Calculated properties

lanthanum dititanate (La$_{2}$Ti$_{2}$O$_{7}$) (space group P2$_{1}$); r2SCAN meta-GGA; bulk over shear modulus: 2.09; longitudinal sound speed: 6.41 km/s; transverse sound speed: 3.47 km/s; mean sound speed: 3.87 km/s; Debye temperature: 493 K; minimum lattice thermal conductivity: 1.4 W/(m K)
Al$_{10}$Mg$_{2}$La (space group Fmmm); r2SCAN meta-GGA; width of hyperbolic range: 0.00 eV; mean interband ε2 from 800 to 2500 nm: 92
Ti$_{2}$GaSiN$_{5}$ (space group P2$_{1}$/c); r2SCAN meta-GGA; energy above competing phases: 64 meV/atom
IrTi$_{2}$Hf (space group Immm); r2SCAN meta-GGA; energy of formation: -0.6 eV/atom
amorphous Hf73Sr18La9 oxide; r2SCAN with HSE06's shift (remark: a learned potential made the glass); calculated Tauc gap: 5.604 eV; refractive index at 633 nm: 2.008
diarsenic triselenide (As$_{2}$Se$_{3}$) (space group P-3m1), (0001) biaxial strain, ε = +1.6%; r2SCAN+D3(BJ); lowest optical phonon at the zone centre (negative if imaginary): -29.54 cm⁻¹
Zr$_{2}$InS$_{4}$ (space group P2/m); r2SCAN meta-GGA; density: 3.92 g/cm³; energy above competing phases: 21 meV/atom; cohesive energy: 5.17 eV/atom; states at Fermi level: 0.36 per eV per atom
SnPd$_{2}$La$_{2}$P (space group P-6m2); r2SCAN meta-GGA; interband ε2 (0.5 eV): 2.0; interband ε2 (0.75 eV): 23; interband ε2 (1 eV): 32; interband ε2 (1.25 eV): 22; interband ε2 (1.5 eV): 15; interband ε2 (2 eV): 13
Tc$_{2}$HgYO$_{8}$ (space group P-3m1); r2SCAN+rVV10; mean Bader basin volume (Y): 12.7 Å³; mean Bader basin volume (Hg): 35.4 Å³; mean Bader basin volume (Tc): 12.0 Å³; mean Bader basin volume (O): 18.7 Å³
Ag$_{2}$Cs$_{2}$Cl$_{5}$ (space group P4/mmm); r2SCAN+rVV10; nearest neighbours (Ag–Cl): 2.53 Å; nearest neighbours (Cs–Cl): 3.45 Å
ordered Sr$_{0.2}$Ca$_{0.8}$O (space group C2/m); DFT (PBEsol) (remark: doubtful); mean electron mass: 0.54 m_e
wurtzite cadmium(II) selenide, (10-10) biaxial strain, ε = +2%; HSEsol; lowest optical phonon at the zone centre (negative if imaginary): 37.52 cm⁻¹
MgCs$_{2}$I$_{4}$ (space group I4/mmm), (100) face, 8.7 Å thick film; TASK; surface ionization energy: 5.2 eV
Mo$_{2}$V$_{5}$Ti$_{2}$ (space group C2/m); r2SCAN meta-GGA; energy of formation: 0.0 eV/atom
Ti$_{6}$Ge$_{2}$Si (space group P-62m); r2SCAN meta-GGA; mean Bader basin volume (Ti): 12.1 Å³; mean Bader basin volume (Ge): 24.3 Å³; mean Bader basin volume (Si): 23.1 Å³
P63/mmc InSe(0001) on Cmcm Al2TiO5(010); r2SCAN+rVV10; work of separation: 0.30 J/m²; shortest distance across: 3.11 Å; interface dipole: 0.04 eV